Simulation summary

Calculations on HfMn2SiC (#63) with r²SCAN yield a distance to the convex hull of 200 meV atom⁻¹, a cohesive energy (E_coh) of 5.46 eV atom⁻¹, an electronic DOS g(E_F) of 0.50 per eV per atom, a band-structure Sommerfeld coefficient γ_band of 5.90 mJ/(mol K²), a density ρ of 8.66 g/cm3 and a formation enthalpy with spin-orbit coupling of -0.441 eV atom⁻¹.
With r²SCAN+rVV10, we obtain for Rb2YPaTe4 (#10) a distance to the convex hull of 20 meV atom⁻¹, a cohesive energy (E_coh) of 4.25 eV atom⁻¹, an electronic DOS g(E_F) of 0.27 per eV per atom, a band-structure Sommerfeld coefficient γ_band of 5.04 mJ/(mol K²), a density ρ of 5.59 g/cm3 and a formation enthalpy with spin-orbit coupling of -1.376 eV atom⁻¹.
Calculations on ZrFeCoP2 (#119) with r²SCAN yield a distance to the convex hull of 63 meV atom⁻¹, a cohesive energy (E_coh) of 5.21 eV atom⁻¹, an electronic DOS g(E_F) of 0.48 per eV per atom, a band-structure Sommerfeld coefficient γ_band of 5.65 mJ/(mol K²) and a density ρ of 6.95 g/cm3.
Calculations on La6SbAs3P2 (#12) with r²SCAN+rVV10 yield a distance to the convex hull of 25 meV atom⁻¹, a cohesive energy (E_coh) of 5.46 eV atom⁻¹, an electronic DOS g(E_F) of 0.04 per eV per atom, a band-structure Sommerfeld coefficient γ_band of 1.1 mJ/(mol K²), a density ρ of 5.78 g/cm3 and a formation enthalpy with spin-orbit coupling of -1.756 eV atom⁻¹.
With r²SCAN, we obtain for Yb2Au2Pb (#127) a distance to the convex hull of 0.0 meV atom⁻¹, a cohesive energy (E_coh) of 3.58 eV atom⁻¹, an electronic DOS g(E_F) of 0.81 per eV per atom, a band-structure Sommerfeld coefficient γ_band of 9.50 mJ/(mol K²), a density ρ of 13.05 g/cm3 and a formation enthalpy with spin-orbit coupling of -0.858 eV atom⁻¹.
Calculations on Ag3In (#139) with r²SCAN yield a distance to the convex hull of 10 meV atom⁻¹, a cohesive energy (E_coh) of 2.80 eV atom⁻¹, an electronic DOS g(E_F) of 0.27 per eV per atom, a band-structure Sommerfeld coefficient γ_band of 2.52 mJ/(mol K²) and a density ρ of 9.92 g/cm3.
Calculations on Sr2Pt4Ga3Sb (P-4m2) with r²SCAN yield a distance to the convex hull of 34 meV atom⁻¹, a cohesive energy (E_coh) of 4.65 eV atom⁻¹, an electronic DOS g(E_F) of 0.36 per eV per atom, a band-structure Sommerfeld coefficient γ_band of 8.5 mJ/(mol K²), a density ρ of 10.36 g/cm3 and a formation enthalpy with spin-orbit coupling of -0.880 eV atom⁻¹.
With r²SCAN, we obtain for BaLaMn2S5 (#123) a distance to the convex hull of 19 meV atom⁻¹, a cohesive energy (E_coh) of 4.77 eV atom⁻¹, an electronic DOS g(E_F) of 0.09 per eV per atom, a band-structure Sommerfeld coefficient γ_band of 1.89 mJ/(mol K²) and a density ρ of 4.38 g/cm3.
With r²SCAN, we obtain for Y3Ga4Al2 (#12) a distance to the convex hull of 18 meV atom⁻¹, a cohesive energy (E_coh) of 4.12 eV atom⁻¹, an electronic DOS g(E_F) of 0.36 per eV per atom, a band-structure Sommerfeld coefficient γ_band of 7.74 mJ/(mol K²) and a density ρ of 5.21 g/cm3.
With r²SCAN+rVV10, we obtain for InSnSe (#164) a distance to the convex hull of 86 meV atom⁻¹, a cohesive energy (E_coh) of 3.30 eV atom⁻¹, an electronic DOS g(E_F) of 0.07 per eV per atom, a band-structure Sommerfeld coefficient γ_band of 0.48 mJ/(mol K²), a density ρ of 5.49 g/cm3 and a formation enthalpy with spin-orbit coupling of -0.363 eV atom⁻¹.
Calculations on HfRuIr2 (P4/mmm) with r²SCAN yield a distance to the convex hull of 62 meV atom⁻¹, a cohesive energy (E_coh) of 7.37 eV atom⁻¹, an electronic DOS g(E_F) of 1.04 per eV per atom, a band-structure Sommerfeld coefficient γ_band of 9.80 mJ/(mol K²), a density ρ of 18.08 g/cm3 and a formation enthalpy with spin-orbit coupling of -0.651 eV atom⁻¹.
Calculations on NbVB3 (Cmcm) with r²SCAN yield a distance to the convex hull of 11 meV atom⁻¹, a cohesive energy (E_coh) of 6.76 eV atom⁻¹, an electronic DOS g(E_F) of 0.36 per eV per atom, a band-structure Sommerfeld coefficient γ_band of 4.20 mJ/(mol K²) and a density ρ of 6.38 g/cm3.
Calculations on ZrMnAs (#62) with r²SCAN yield a distance to the convex hull of 21 meV atom⁻¹, a cohesive energy (E_coh) of 4.80 eV atom⁻¹, an electronic DOS g(E_F) of 0.60 per eV per atom, a band-structure Sommerfeld coefficient γ_band of 4.23 mJ/(mol K²) and a density ρ of 7.39 g/cm3.
Calculations on La3IrPt2Ga3 (#189) with r²SCAN yield a distance to the convex hull of 0.0 meV atom⁻¹, a cohesive energy (E_coh) of 5.34 eV atom⁻¹, an electronic DOS g(E_F) of 0.51 per eV per atom, a band-structure Sommerfeld coefficient γ_band of 10.80 mJ/(mol K²), a density ρ of 10.35 g/cm3 and a formation enthalpy with spin-orbit coupling of -1.015 eV atom⁻¹.
With r²SCAN, we obtain for Sr3Rh3As2 (Pnma) a distance to the convex hull of 42 meV atom⁻¹, a cohesive energy (E_coh) of 4.24 eV atom⁻¹, an electronic DOS g(E_F) of 0.36 per eV per atom, a band-structure Sommerfeld coefficient γ_band of 6.72 mJ/(mol K²) and a density ρ of 6.62 g/cm3.
Calculations on Sc4CO (#74) with r²SCAN yield a distance to the convex hull of 48 meV atom⁻¹, a cohesive energy (E_coh) of 5.81 eV atom⁻¹, an electronic DOS g(E_F) of 0.68 per eV per atom, a band-structure Sommerfeld coefficient γ_band of 9.66 mJ/(mol K²) and a density ρ of 3.52 g/cm3.
With r²SCAN+rVV10, we obtain for RbNaInI6 (P1) a distance to the convex hull of 38 meV atom⁻¹, a cohesive energy (E_coh) of 2.45 eV atom⁻¹, an electronic DOS g(E_F) of 0.06 per eV per atom, a band-structure Sommerfeld coefficient γ_band of 1.17 mJ/(mol K²), a density ρ of 4.54 g/cm3 and a formation enthalpy with spin-orbit coupling of -0.958 eV atom⁻¹.
Calculations on LaPd4Cu2Al (#166) with r²SCAN yield a distance to the convex hull of 104 meV atom⁻¹, a cohesive energy (E_coh) of 4.53 eV atom⁻¹, an electronic DOS g(E_F) of 0.43 per eV per atom, a band-structure Sommerfeld coefficient γ_band of 8.16 mJ/(mol K²) and a density ρ of 8.98 g/cm3.
Calculations on Sr2NiZn6 (P-3m1) with r²SCAN yield a distance to the convex hull of 116 meV atom⁻¹, a cohesive energy (E_coh) of 2.04 eV atom⁻¹, an electronic DOS g(E_F) of 0.44 per eV per atom, a band-structure Sommerfeld coefficient γ_band of 9.45 mJ/(mol K²) and a density ρ of 5.89 g/cm3.
With r²SCAN, we obtain for Co5CuGe3 (#193) a distance to the convex hull of 88 meV atom⁻¹, a cohesive energy (E_coh) of 4.33 eV atom⁻¹, an electronic DOS g(E_F) of 0.34 per eV per atom, a band-structure Sommerfeld coefficient γ_band of 7.20 mJ/(mol K²) and a density ρ of 9.19 g/cm3.
Calculations on SrAu10In (Pmmm) with r²SCAN yield a distance to the convex hull of 38 meV atom⁻¹, a cohesive energy (E_coh) of 3.45 eV atom⁻¹, an electronic DOS g(E_F) of 0.34 per eV per atom, a band-structure Sommerfeld coefficient γ_band of 9.5 mJ/(mol K²), a density ρ of 14.34 g/cm3 and a formation enthalpy with spin-orbit coupling of -0.253 eV atom⁻¹.
With r²SCAN+rVV10, we obtain for RbIn2UBr8 (#10) a distance to the convex hull of 144 meV atom⁻¹, a cohesive energy (E_coh) of 3.26 eV atom⁻¹, an electronic DOS g(E_F) of 0.35 per eV per atom, a band-structure Sommerfeld coefficient γ_band of 9.8 mJ/(mol K²), a density ρ of 4.45 g/cm3 and a formation enthalpy with spin-orbit coupling of -1.257 eV atom⁻¹.
Calculations on Li4LaCu3F12 (#204) with r²SCAN+U yield a distance to the convex hull of 37 meV atom⁻¹, an electronic DOS g(E_F) of 0.76 per eV per atom, a band-structure Sommerfeld coefficient γ_band of 36.0 mJ/(mol K²) and a density ρ of 4.74 g/cm3.
With r²SCAN, we obtain for Hf2Ti3In3 (#71) a distance to the convex hull of 13 meV atom⁻¹, a cohesive energy (E_coh) of 4.47 eV atom⁻¹, an electronic DOS g(E_F) of 0.51 per eV per atom, a band-structure Sommerfeld coefficient γ_band of 9.52 mJ/(mol K²), a density ρ of 8.76 g/cm3 and a formation enthalpy with spin-orbit coupling of -0.229 eV atom⁻¹.
Calculations on BaPd5Ga3 (#63) with r²SCAN yield a distance to the convex hull of 50 meV atom⁻¹, a cohesive energy (E_coh) of 4.13 eV atom⁻¹, an electronic DOS g(E_F) of 0.42 per eV per atom, a band-structure Sommerfeld coefficient γ_band of 9.00 mJ/(mol K²) and a density ρ of 8.57 g/cm3.
Calculations on Hf2TiRu (#123) with r²SCAN yield a distance to the convex hull of 57 meV atom⁻¹, a cohesive energy (E_coh) of 6.31 eV atom⁻¹, an electronic DOS g(E_F) of 0.94 per eV per atom, a band-structure Sommerfeld coefficient γ_band of 8.88 mJ/(mol K²), a density ρ of 11.39 g/cm3 and a formation enthalpy with spin-orbit coupling of -0.393 eV atom⁻¹.
Calculations on Zr3Ir2Zn (#51) with r²SCAN yield a distance to the convex hull of 66 meV atom⁻¹, a cohesive energy (E_coh) of 6.19 eV atom⁻¹, an electronic DOS g(E_F) of 0.39 per eV per atom, a band-structure Sommerfeld coefficient γ_band of 5.52 mJ/(mol K²), a density ρ of 11.09 g/cm3 and a formation enthalpy with spin-orbit coupling of -0.722 eV atom⁻¹.
Calculations on HfCu4Ag (#216) with r²SCAN yield a distance to the convex hull of 0.0 meV atom⁻¹, a cohesive energy (E_coh) of 4.29 eV atom⁻¹, an electronic DOS g(E_F) of 0.58 per eV per atom, a band-structure Sommerfeld coefficient γ_band of 8.16 mJ/(mol K²), a density ρ of 10.92 g/cm3 and a formation enthalpy with spin-orbit coupling of -0.151 eV atom⁻¹.
With r²SCAN, we obtain for MnFe4SiB2 (#140) a distance to the convex hull of 31 meV atom⁻¹, a cohesive energy (E_coh) of 5.15 eV atom⁻¹, an electronic DOS g(E_F) of 0.49 per eV per atom, a band-structure Sommerfeld coefficient γ_band of 9.20 mJ/(mol K²) and a density ρ of 6.90 g/cm3.
Calculations on Sr2MgPd4In3 (#115) with r²SCAN yield a distance to the convex hull of 47 meV atom⁻¹, a cohesive energy (E_coh) of 3.56 eV atom⁻¹, an electronic DOS g(E_F) of 0.47 per eV per atom, a band-structure Sommerfeld coefficient γ_band of 11.1 mJ/(mol K²) and a density ρ of 6.92 g/cm3.
Calculations on Ca2NiRuO6 (C2/m) with r²SCAN+U yield a distance to the convex hull of 21 meV atom⁻¹, an electronic DOS g(E_F) of 0.47 per eV per atom, a band-structure Sommerfeld coefficient γ_band of 11.1 mJ/(mol K²) and a density ρ of 4.95 g/cm3.
Calculations on cubic Laves phase NpOs2 with r²SCAN yield a distance to the convex hull of 14 meV atom⁻¹, a cohesive energy (E_coh) of 7.05 eV atom⁻¹, an electronic DOS g(E_F) of 1.06 per eV per atom, a band-structure Sommerfeld coefficient γ_band of 7.53 mJ/(mol K²), a density ρ of 19.03 g/cm3 and a formation enthalpy with spin-orbit coupling of -0.227 eV atom⁻¹. Measurements on it find a Sommerfeld coefficient of 92.1 mJ/(mol K²) (paramagnetic state, above Curie temperature of 7.5 K, specific heat).